Calculated properties

Formula  Space group  System  Theory  Result
Ba2MgPtO6  Fm-3m  Sn substituting for Mg, 1 in 4  mBEEF  DOS near E_F (about ±0.4 eV) 0.597 states/eV per atom
CaPdBi2O6  R3  -  DFT (PBEsol)  calculated bandgap energy 1.0 eV
MnFeSbO6  P42nm  at 600 K  r2SCAN+U  κ_L ∥ a (within one 100 nm grain) 7.2 W/m·K; lattice thermal conductivity κ_L of an individual 100 nm crystallite along the b axis 7.2 W/m·K; phonon thermal conductivity in the c direction inside one 100 nm grain 7.7 W/m·K
ScGe2(010)/Ba3V2O8(01-12) junction  -  -  r2SCAN+rVV10  d_min (film–substrate) 2.06 angstrom; dipole-induced potential shift at the interface 0.878 eV